First-principles data

compound; symmetry; case; functional; remark; result
La3Co; No. 62; neutral V_La defect, lattice site 8d, (x, y, z) = (0.15, 0.07, 0.67), μ_La at the La-rich limit; DFT-r2SCAN; -; "unrelaxed formation energy E_f 2.23 eV; total magnetic moment change ΔM -1.3 μB"
CoGa2S4; I-4; neutral S vacancy, S-rich; DFT-r2SCAN; -; "unrelaxed formation energy E_f 3.77 eV; total magnetic moment change ΔM 0.0 μB"
tricobalt boride; No. 62; neutral V_Co defect, 4c site (0.02, 0.25, 0.13), under Co-rich conditions; DFT-r2SCAN; -; unrelaxed formation energy E_f 1.68 eV
tetragonal tungsten bronze Ba3Nb5O15; -; neutral V_Ba defect, 2a site (0, 0, 0), Ba-rich conditions; DFT-r2SCAN; -; "unrelaxed formation energy E_f 5.41 eV; total magnetic moment change ΔM 0.0 μB"
CdAl4Sb4S; No. 160; neutral V_Sb defect, 3a site (0, 0, 0.95), Sb-rich conditions; r2SCAN+rVV10; ends as Cd on Sb's site beside a vacancy of Cd; "unrelaxed formation energy E_f 4.36 eV; total magnetic moment change ΔM 1 μB"
Ag2PdCr2S6; No. 12; neutral V_Ag defect, silver chemical potential at its upper limit; DFT-r2SCAN; -; unrelaxed formation energy E_f 0.91 eV
tetragonal silver gallium disulfide; -; neutral V_S defect, sulfur chemical potential at its upper limit; DFT-r2SCAN; -; "unrelaxed formation energy E_f 3.69 eV; total magnetic moment change ΔM 0.0 μB"
BaCuF6; No. 166; neutral V_Cu defect, copper chemical potential at its upper limit; DFT-r2SCAN; Another defect let the crystal relax to a form that is 7 meV per atom lower, so the crystal may be unstable, though in a metal so small a gain may come from the sampling of k-points; "unrelaxed formation energy E_f 10.45 eV; total magnetic moment change ΔM 6.4 μB"
V5S4; No. 87; neutral v_V defect, Wyckoff position 8h (0.3, 0.38, 0), in the V-rich limit; DFT-r2SCAN; -; "unrelaxed formation energy E_f 1.12 eV; total magnetic moment change ΔM 2.7 μB"
Sm2SCl4; No. 15; neutral V_S defect, sulfur chemical potential at its upper limit; DFT-r2SCAN; -; "unrelaxed formation energy E_f 4.76 eV; ΔM_tot (excluding 4f moments) 0.0 μB"
CaCuSn; No. 44; neutral V_Cu defect, 4d position, fractional coordinates 0, 0.07, 0.38, Cu-rich chemical potential; DFT-r2SCAN; -; "unrelaxed formation energy E_f 0.68 eV; total magnetic moment change ΔM 0.0 μB"
Mg5SeS4; I4/mmm; neutral Mg vacancy, site 2a at 0 0 0, Mg-rich; DFT-r2SCAN; -; "unrelaxed formation energy E_f 5.45 eV; total magnetic moment change ΔM 0.0 μB"